According to GGA-PBEsol, 19H-silicon carbide has a unit cell volume of 392.5 Å³, a number of formula units Z of 19 and a volume per atom of 10.33 Å³. According to r2SCAN+rVV10, KNa₇Be₄I₁₆ [P1̄] has a unit cell volume of 996.2 Å³, a number of formula units Z of 1 and a volume per atom of 35.58 Å³. At the rMS-RPBEl level, LiZrRhPb [F-43m] shows a unit cell volume (Z = 4) of 278.6 Å³. According to MACE-MPA-0 (machine-learned potential), TiIn₂AlO₆ [R3] has a unit cell volume (hexagonal axes) of 335.3 Å³, a number of formula units Z of 3 and a volume per atom of 11.18 Å³. At the LDA level, SnHf3O8 [P3m1] shows a unit cell volume of 348.4 Å³, a number of formula units Z of 1 and a volume per atom of 29.03 Å³. According to HSE, HfRuCuSi₂ [I4̄m2] has a unit cell volume (Z = 2) of 145.1 Å³. According to HSEsol, beryllium (Be) [P6₃/mmc] has a unit cell volume of 15.64 Å³, a number of atoms in the cell of 2 and a volume per atom of 7.820 Å³. At the r²SCAN level, Zn3CoTaN4 [P-42m] shows a unit cell volume of 111.1 Å³ and a number of formula units Z of 1. According to r2SCAN+D3(BJ), HfSSe [P21/m] has a unit cell volume (12 atoms) of 285.1 Å³ and a volume per atom of 23.76 Å³. At the BEEF-vdW level, BaSr3Sn2S8 [C2] shows a unit cell volume of 827.6 Å³ and a number of formula units Z of 2. At the MACE-MPA-0 (machine-learned potential) level, Ca₃MgF₈ [Pm3̄m] shows a unit cell volume (12 atoms) of 158.4 Å³. According to MACE-MPA-0 (machine-learned potential), PbCa₃O₄ [C2/m] has a unit cell volume (16 atoms) of 244.2 Å³ and a volume per atom of 15.26 Å³.